Calculated properties

C15H19AgBrN3O in P-1, #2; r2SCAN+rVV10 shifted to the HSE06 gap; E_onset (direct absorption, α = 1/μm) 4.20 eV; calculated E_onset − Eg 0.39 eV; E_onset (direct absorption, α = 10/μm) 5.45 eV; absorption coefficient at 589 nm from direct transitions 0.00 per μm; ideal PCE at 0.5 μm absorber thickness (direct transitions only) 0.1 %
Ba(SH)2 (barium hydrosulfide) in P-3m1, #164; r2SCAN+rVV10 shifted to the HSE06 gap; E_onset (direct absorption, α = 1/μm) 4.68 eV; calculated E_onset − Eg 0.45 eV; E_onset (direct absorption, α = 10/μm) 4.88 eV; absorption coefficient at 589 nm from direct transitions 0.00 per μm; ideal PCE at 0.5 μm absorber thickness (direct transitions only) 0.0 %
CuAgPO4 in P21/c, #14; r2SCAN shifted to the HSE06 gap; E_onset (direct absorption, α = 1/μm) 3.01 eV; calculated E_onset − Eg 0.02 eV; E_onset (direct absorption, α = 10/μm) 3.03 eV; absorption coefficient at 589 nm from direct transitions 0.00 per μm; ideal PCE at 0.5 μm absorber thickness (direct transitions only) 4.3 %
VAg2LiO4 in I-4, #82; r2SCAN shifted to the HSE06 gap; E_onset (direct absorption, α = 1/μm) 3.55 eV; calculated E_onset − Eg 0.61 eV; E_onset (direct absorption, α = 10/μm) 4.12 eV; absorption coefficient at 589 nm from direct transitions 0.00 per μm; ideal PCE at 0.5 μm absorber thickness (direct transitions only) 1.3 %
FrBi4F13 in I-4; r2SCAN shifted to the HSE06 gap; E_onset (direct absorption, α = 1/μm) 6.69 eV; calculated E_onset − Eg 0.28 eV; E_onset (direct absorption, α = 10/μm) 6.94 eV; absorption coefficient at 589 nm from direct transitions 0.00 per μm; ideal PCE at 0.5 μm absorber thickness (direct transitions only) 0.0 %
SrRbBr3 in R-3, #148; r2SCAN+rVV10 shifted to the HSE06 gap; E_onset (direct absorption, α = 1/μm) 5.81 eV; calculated E_onset − Eg 0.06 eV; E_onset (direct absorption, α = 10/μm) 6.56 eV; absorption coefficient at 589 nm from direct transitions 0.00 per μm; ideal PCE at 0.5 μm absorber thickness (direct transitions only) 0.0 %
Cu2OF2 in Fddd; r2SCAN shifted to the HSE06 gap; E_onset (direct absorption, α = 1/μm) 4.24 eV; calculated E_onset − Eg 0.12 eV; E_onset (direct absorption, α = 10/μm) 4.38 eV; absorption coefficient at 589 nm from direct transitions 0.00 per μm; ideal PCE at 0.5 μm absorber thickness (direct transitions only) 0.0 %
PuLi2NaBr6 in R3, #146; r2SCAN+rVV10 shifted to the HSE06 gap; E_onset (direct absorption, α = 1/μm) 5.24 eV; calculated E_onset − Eg 1.79 eV; E_onset (direct absorption, α = 10/μm) 5.95 eV; absorption coefficient at 589 nm from direct transitions 0.00 per μm; ideal PCE at 0.5 μm absorber thickness (direct transitions only) 0.3 %
Y2LiNaS4 in Imma, #74; r2SCAN shifted to the HSE06 gap; E_onset (direct absorption, α = 1/μm) 3.81 eV; calculated E_onset − Eg 0.81 eV; E_onset (direct absorption, α = 10/μm) 3.97 eV; absorption coefficient at 589 nm from direct transitions 0.00 per μm; ideal PCE at 0.5 μm absorber thickness (direct transitions only) 1.2 %
CuGa2O(SeO3)3 in Pmna; r2SCAN shifted to the HSE06 gap; E_onset (direct absorption, α = 1/μm) 3.52 eV; calculated E_onset − Eg 0.12 eV; absorption coefficient at 589 nm from direct transitions 0.00 per μm; ideal PCE at 0.5 μm absorber thickness (direct transitions only) 1.1 %
Sr2Ti6O11N2 in Cm; r2SCAN shifted to the HSE06 gap; E_onset (direct absorption, α = 1/μm) 3.11 eV; calculated E_onset − Eg 0.01 eV; E_onset (direct absorption, α = 10/μm) 3.63 eV; absorption coefficient at 589 nm from direct transitions 0.00 per μm; ideal PCE at 0.5 μm absorber thickness (direct transitions only) 3.3 %
Mg2Be3(PO4)3(OH)·6H2O in P63, #173; r2SCAN shifted to the HSE06 gap; E_onset (direct absorption, α = 1/μm) 8.33 eV; calculated E_onset − Eg 0.90 eV; E_onset (direct absorption, α = 10/μm) 9.00 eV; absorption coefficient at 589 nm from direct transitions 0.00 per μm; ideal PCE at 0.5 μm absorber thickness (direct transitions only) 0.0 %